Simulation summary

Crystal  Symmetry  Method  Result
MgAl3  P63/mmc  r²SCAN  mean Bader basin volume (Mg) 6.0 Å³; mean Bader basin volume (Al) 21.1 Å³
Ca2YSbO6  Pc  r²SCAN  mean Bader basin volume (Ca) 11.6 Å³; mean Bader basin volume (Y) 12.8 Å³; mean Bader basin volume (Sb) 8.8 Å³; mean Bader basin volume (O) 14.3 Å³
Sr3Mg2Ag4  C2/m  r²SCAN  mean Bader basin volume (Sr) 23.1 Å³; mean Bader basin volume (Mg) 14.2 Å³; mean Bader basin volume (Ag) 38.6 Å³
InZrS2  R-3m  r2SCAN+rVV10  mean Bader basin volume (In) 31.9 Å³; mean Bader basin volume (Zr) 12.4 Å³; mean Bader basin volume (S) 26.4 Å³
C21H12ClN3O  P-1  r2SCAN+rVV10  mean Bader basin volume (C) 10.4 Å³; mean Bader basin volume (H) 6.2 Å³; mean Bader basin volume (O) 13.7 Å³; mean Bader basin volume (N) 21.0 Å³; mean Bader basin volume (Cl) 32.5 Å³
Rb2NiMnCl6  R-3m  r2SCAN+U+rVV10  mean Bader basin volume (Rb) 27.1 Å³; mean Bader basin volume (Ni) 10.0 Å³; mean Bader basin volume (Mn) 10.7 Å³; mean Bader basin volume (Cl) 28.4 Å³
HfTi3C2  P-3m1  r²SCAN  mean Bader basin volume (Hf) 19.3 Å³; mean Bader basin volume (Ti) 12.7 Å³; mean Bader basin volume (C) 13.6 Å³
double perovskite Ba2GdNbO6  I4/m  r²SCAN  mean Bader basin volume (Ba) 23.1 Å³; mean Bader basin volume (Gd) 13.9 Å³; mean Bader basin volume (Nb) 8.8 Å³; mean Bader basin volume (O) 14.1 Å³
La2Cu3ZnAl4  P-4m2  r²SCAN  mean Bader basin volume (La) 22.4 Å³; mean Bader basin volume (Cu) 23.6 Å³; mean Bader basin volume (Zn) 21.4 Å³; mean Bader basin volume (Al) 13.2 Å³
C4H6MnO6  P212121  r2SCAN+U+rVV10  mean Bader basin volume (Mn) 10.3 Å³; mean Bader basin volume (H) 4.0 Å³; mean Bader basin volume (C) 6.2 Å³; mean Bader basin volume (O) 15.8 Å³
Cu6Au2Ga  C2/m  r²SCAN  mean Bader basin volume (Cu) 12.0 Å³; mean Bader basin volume (Au) 19.1 Å³; mean Bader basin volume (Ga) 12.6 Å³
SrAg3In2  P63/mmc  r²SCAN  mean Bader basin volume (Sr) 21.0 Å³; mean Bader basin volume (Ag) 23.8 Å³; mean Bader basin volume (In) 25.9 Å³